crystal, symmetry, theory, result
Bi1 Br6 Cs1 Rb2, No. 14, r²SCAN+rVV10, E_hull 38 meV atom⁻¹; cohesive energy (E_coh) 2.94 eV/atom; ρ 4.13 g/cm3; formation energy per atom including spin-orbit coupling -1.515 eV/atom
C7H7NO6Sr, P-1, r²SCAN+rVV10, E_hull 145 meV atom⁻¹; cohesive energy (E_coh) 5.18 eV/atom; ρ 2.17 g/cm3
Cl1 H6 N2 Rb1, No. 72, r²SCAN+rVV10, E_hull 15 meV atom⁻¹; cohesive energy (E_coh) 3.31 eV/atom; ρ 2.18 g/cm3
CaCuScS3, Pnma, r2SCAN meta-GGA, E_hull 54 meV atom⁻¹; cohesive energy (E_coh) 4.91 eV/atom; ρ 3.52 g/cm3
Br3 Fe1 Rb1, No. 15, r²SCAN+U+rVV10, E_hull 0.0 meV atom⁻¹; ρ 4.26 g/cm3
Bi6TiO8(PO4)2, C2, r2SCAN meta-GGA, E_hull 0.0 meV atom⁻¹; cohesive energy (E_coh) 4.77 eV/atom; ρ 7.79 g/cm3; formation energy per atom including spin-orbit coupling -1.835 eV/atom
K1 O5 Sr2 Ta1, No. 71, r2SCAN meta-GGA, E_hull 4 meV atom⁻¹; cohesive energy (E_coh) 5.95 eV/atom; ρ 5.54 g/cm3; formation energy per atom including spin-orbit coupling -2.991 eV/atom
Cs6PoO6, R-3, r2SCAN meta-GGA, E_hull 0.0 meV atom⁻¹; cohesive energy (E_coh) 3.11 eV/atom; ρ 5.67 g/cm3; formation energy per atom including spin-orbit coupling -1.263 eV/atom